Simulation summary

| Formula | Space group | System | Method | Remark | Calculated band gap [eV] | experiment |
|---|---|---|---|---|---|---|
| SrMg2As2 | P-3m1 | - | DFT-HSE06 | - | 2.0 | - |
| BaZrO3 | Imma, #74 | - | DFT-HSE06 | - | 4.7 | BaZrO3 (cubic perovskite, Pm-3m): band gap = 5.3 eV |
| Ta2FeCoNi4 | Cmmm, #65 | - | DFT-HSE06 | doubtful: the cell isn't fully relaxed | 0.0 | - |
| Be8Cd7PbGe16P32 | I-4, #82 | - | r²SCANh | - | 0.5 | - |
| NiRe2O8 | P-3, #147 | spins 120° spiral | DFT-HSE06 | - | 4.7 | - |
| ScSnF5 | Immm, #71 | - | DFT-r2SCAN | - | 3.4 | - |
| Li5Sc4TiIr4InSn5 | I-4, #82 | - | DFT-r2SCAN | - | 0.9 | - |
| U2Os3Si5 | C2/c, #15 | - | DFT-r2SCAN | - | 0.0 | - |
| CaLaAgS2Se | Cmcm | on the lattice of PbLaAgS2Se | DFT-PBEsol | - | 1.7 | - |
| CaFeIrGe2 | F222, #22 | F222 order | DFT-HSE06 | - | 0.0 | - |
| CsRbCd2P2 | P4mm | -1.6% biaxial strain in the (001) plane | DFT-HSE06 | - | 1.1 | - |
| CsTmZnTe3 | Cmcm, #63 | - | DFT-PBEsol | 4f levels left out | 1.2 | - |
| Lu2Nb2SiO9 | C2/m, #12 | - | DFT-HSE06 | - | 0.9 | - |
| Cs3SbS3 | P213, #198 | - | DFT-HSE06 | - | 3.5 | - |
| Ni3RuPt | P-1, #2 | - | DFT-HSE06 | - | 0.0 | - |
| NaBa2AcTe4 | P2/m, #10 | - | DFT-HSE06 | - | 1.8 | - |